Simulation summary

- monoclinic In3S4 [C2/m, monoclinic]: r2SCAN+D3(BJ) cell volume V 310.9 Å³, number of formula units Z 2
- NaSrHfNbO6 [F-43m]: LAK cell volume V (40 atoms) 540.2 Å³, volume per atom 13.50 Å³
- tetragonal AlSnS2 [I4/mcm, tetragonal]: LDA cell volume V (Z = 4) 360.7 Å³
- V4AuGa [Cmmm]: HSE06 cell volume V (12 atoms) 169.6 Å³
- trigonal AlBP2 [P-3m1, trigonal]: PBE+D3(BJ) cell volume V 120.1 Å³, number of formula units Z 2
- PH2F3 [R3]: r2SCAN+D4 cell volume V (hexagonal axes, 54 atoms) 719.8 Å³
- PuO2(SO4) [C2/m]: r2SCAN+rVV10 cell volume V (Z = 4) 470.7 Å³
- Cd2SnGeO6 [R3]: GGA-PBE cell volume V (hexagonal axes, 30 atoms) 356.2 Å³
- PbCoSiO4 [Cc]: r2SCAN+U cell volume V 404.9 Å³, number of atoms in the cell 28, volume per atom 14.46 Å³
- cubic YHfRu2 [Fm-3m, cubic]: r²SCAN cell volume V (16 atoms) 288.2 Å³, volume per atom 18.01 Å³
- CaMg2MnH8 [P-3m1]: r²SCAN cell volume V (12 atoms) 109.1 Å³
- monoclinic CaLaIrGe2 [C2/m, monoclinic]: r²SCAN cell volume V (Z = 4) 455.6 Å³
- triclinic Na2AgI4 [P-1, triclinic]: r2SCAN+rVV10 cell volume V (14 atoms) 463.5 Å³
- monoclinic Ba2LaNbO6 [C2/m, monoclinic]: vdW-DF2 cell volume V 344.7 Å³, number of formula units Z 2, volume per atom 17.23 Å³
- CaIrIn2 [Cmcm]: optPBE-vdW cell volume V (16 atoms) 368.5 Å³, volume per atom 23.03 Å³
- monoclinic zinc phosphorus triselenide [C2/m, monoclinic]: r2SCAN+rVV10 cell volume V (Z = 2) 459.6 Å³